Computed values

According to DFT-r2SCAN, trigonal TlAs<sub>3</sub>O<sub>8</sub> in P-3, no. 147 has an in-plane (ab) electron effective mass of 0.67 m_e and an effective mass of electrons along the crystallographic c axis of 1.8 m_e.

At the DFT-r2SCAN level, tetragonal BaPbTi<sub>2</sub>O<sub>6</sub> in I4mm, no. 107 shows a shear modulus of elasticity of 57 GPa and an elastic modulus of 140 GPa.

At the r²SCAN with HSE06 band edges level, V<sub>3</sub>Ir on 3C-SiC(001) (remark: this method failed its lab check) shows an n-SBH of 0.35 eV and a p-SBH of 1.87 eV.

At the rVV10 level, rhombohedral C<sub>3</sub>H<sub>12</sub>GaN in R3m, no. 160 (at 2 GPa) (remark: without LO-TO splitting) shows a highest optical phonon frequency at Γ of 3054 cm⁻¹.

At the r²SCAN+U+rVV10 level, TiIn₂TlI₆ in #1 shows a Ti-site μ<sub>spin</sub> magnitude (incl. SOC) of 0.98 μ_B and a total spin mag. moment incl. SO coupling of 1.01 μB per formula unit.

According to r²SCAN and r²SCAN+rVV10, BaCaMgAsP in Cmc21 (remark: signs depend on the cell's orientation) has a linear electrooptic coefficient r33 (ionic term) of 1.91 pm/V, a linear electrooptic coefficient r13 (ionic term) of -1.47 pm/V, a linear electrooptic coefficient r42 (ionic term) of -1.11 pm/V, a linear electrooptic coefficient r23 (ionic term) of -0.92 pm/V and a linear electrooptic coefficient r51 (ionic term) of -0.46 pm/V.

At the DFT-HSE06 level, orthorhombic TiMoPtNi in Pmmm, no. 47 (on the lattice of VMoPtNi) shows a net spin moment of 0.07 μB/atom.

At the DFT-r2SCAN level, tetragonal ordered AlSb<sub>0.5</sub>P<sub>0.5</sub> in I-42d, no. 122 shows a static dielectric constant of 10.9.

At the r²SCAN+rVV10 level, monoclinic C<sub>10</sub>H<sub>12</sub>O<sub>4</sub> in P2<sub>1</sub>, no. 4 shows a formation energy relative to the convex hull of 176 meV/atom, a cohesive energy of 4.85 eV per atom and a crystallographic density D<sub>x</sub> of 1.48 g/cc.

At the r²SCAN+rVV10 level, monoclinic Rb<sub>5</sub>InBr<sub>6</sub> in C2/m, no. 12 shows a hole effective mass m<sub>h</sub>* normal to the (001) plane of 4.4 m_e, an effective mass of holes in the a direction of 5.3 m_e and a b-axis hole mass m<sub>h</sub>,b of 28 m_e.

At the r²SCAN+U+rVV10 level, monoclinic CsKCo<sub>2</sub>Br<sub>6</sub> in C2/c, no. 15 shows a magnitude of the K quadrupole coupling constant of 1.08 MHz, a frequency of the uppermost K NQR line of 0.548 MHz, an electric field gradient V<sub>zz</sub> at Co of 0.67 ×10²¹ V/m², an EFG asymmetry parameter η at the Co site of 0.57, a magnitude of the Co quadrupole coupling constant of 6.78 MHz and a frequency of the uppermost Co NQR line of 1.40 MHz.

According to r²SCAN+rVV10, monoclinic PbH<sub>2</sub>F<sub>6</sub> in C2/c, no. 15 has an E<sub>f</sub> of -1.87 eV per atom.

At the DFT-PBEsol level, cubic LiZrPdGa in F-43m, no. 216 (remark: doubtful) shows a one-third of the trace of the high-frequency dielectric tensor of 20.49 and a mean long-wavelength refractive index of 4.527.

At the PBEsol+DMFT at 600 K level, hexagonal Sc<sub>2</sub>Nb<sub>3</sub>VN<sub>6</sub> in P6<sub>3</sub>/mcm, no. 193 (double counting: following, bands: pbesol, kelvin: 600) shows a spectral weight on magnetic ions normalised to the total at the poorer edge of the DMFT energy gap, assigned 0 if there is no gap or a broad band sets it of 0.00 %.

At the r²SCAN+U+rVV10 level, CsBiVI6 in P312 shows a formation energy relative to the convex hull of 65 meV/atom, a crystallographic density D<sub>x</sub> of 4.46 g/cc and a formation energy per atom including spin-orbit coupling of -0.798 eV per atom.

At the r²SCAN+rVV10 level, Sr2ZnBiN in P21/m shows an RMS atomic displacement (Bi, a axis, 298 K) of 0.093 angstrom, a root mean square displacement (RMSD) of Bi along the crystallographic b axis at 298 K of 0.086 angstrom, a root mean square atomic displacement (Bi, ∥ c, 298 K) of 0.112 angstrom, an RMS atomic displacement (N, a axis, 298 K) of 0.091 angstrom, a root mean square displacement (RMSD) of N along the crystallographic b axis at 298 K of 0.109 angstrom and a root mean square atomic displacement (N, ∥ c, 298 K) of 0.120 angstrom.

According to DFT-r2SCAN, orthorhombic Rh<sub>3</sub>SbTe in Pmc2<sub>1</sub>, no. 26 has an interband part of Im ε(ω) at a photon energy of 3 eV of 14 and an interband part of Im ε(ω) at a photon energy of 5 eV of 7.4.

At the PET-OMat-S (machine-learned potential) level, orthorhombic Ta<sub>2</sub>CuRuNi<sub>2</sub>Ga<sub>2</sub> in C222, no. 21 shows an E<sub>f</sub> of -0.24 eV per atom.

According to r²SCAN+U+rVV10, NaBaCrCl6 in P312 has an E<sub>f</sub> of -2.02 eV per atom.

At the DFT-r2SCAN level, a S-on-O substitution adjacent to a Sn-on-Hf substitution in monoclinic HfO<sub>2</sub> (remark: S_O–Sn_Hf(+8) has rearranged away from the named sites; the host may rearrange around S_O–Sn_Hf(+8); S_O–Sn_Hf(+8) may not be converged; the host may rearrange around S_O–Sn_Hf(+6); S_O–Sn_Hf(+6) may not be converged; a level of S_O–Sn_Hf may be missing) shows a (+6/+8) defect level above the top of the valence band of -0.56 eV.

According to DFT-r2SCAN, monoclinic V<sub>2</sub>O<sub>5</sub> in Cc, no. 9 has a static dielectric constant of 25.0. As measured, V2O5 (Pmmn) has a static permittivity of 13.8.

At the DFT-r2SCAN level, hexagonal Na<sub>6</sub>CoSe<sub>4</sub> in P6<sub>3</sub>mc, no. 186 shows a mass-specific isochoric heat capacity at 298 K of 0.513 J g⁻¹ K⁻¹.

According to DFT-PBEsol, a Pb-on-Ga substitution (site 1 of 3) in monoclinic Ga<sub>3</sub>Al<sub>4</sub>P<sub>6</sub>As in Cm, no. 8 (1 in 9) has a substitutional energy of 2.21 eV.

According to r²SCAN+rVV10, C4H14Cl2N2 in P21/c has a m<sub>h</sub>* (15° from c) of 1.0 m_e, a hole effective mass at 15 degrees from the direction perpendicular to the bc plane of 4.6 m_e and a b-axis hole mass m<sub>h</sub>,b of 4.9 m_e.

At the DFT-r2SCAN level, Ba8PtIn2 in C2/m shows a Ba-5d N(E<sub>F</sub>) per eV per Ba atom of 0.67, a Pt-5d N(E<sub>F</sub>) per eV per Pt atom of 0.10, an In-5s N(E<sub>F</sub>) per eV per In atom of 0.018 and an In-5p N(E<sub>F</sub>) per eV per In atom of 0.58.

According to r²SCAN+U, monoclinic FrFe<sub>2</sub>Cl<sub>7</sub> in P2/c, no. 13 has an atomic volume of 27.4 Å^3/atom.

At the r²SCAN+rVV10 level, monoclinic Ba<sub>2</sub>ZnBiP in P2<sub>1</sub>/m, no. 11 (at 300 K) shows a median velocity of phonons carrying heat along the best-conducting direction of 1.2 km s⁻¹ and a median phonon lifetime (heat-carrying modes, κ<sub>max</sub> direction) of 11 ps.

According to r²SCAN+D4, VO2(IO3) in Cc has an atomic volume of 13.7 Å^3/atom.

According to HSEsol, Na2HgTe2 in I4/mmm has a calculated band-gap energy of 1.55 eV.

According to r²SCAN+rVV10, hexagonal Cs<sub>6</sub>K<sub>3</sub>AlSb<sub>4</sub> in P6<sub>3</sub>/mmc, no. 194 (at 300 K) has a frequency at 50% cumulative lattice thermal conductivity for 100 nm grains of 26 cm⁻¹ and a frequency at 90% cumulative lattice thermal conductivity for 100 nm grains of 71 cm⁻¹.

At the mBEEF level, tetragonal KInH<sub>2</sub>F<sub>4</sub> in I422, no. 97 shows a calculated band-gap energy of 3.98 eV.

According to DFT-r2SCAN, monoclinic KGd(CO<sub>3</sub>)<sub>2</sub> in C2/c, no. 15 has a net spin moment of 0.00 μB/atom.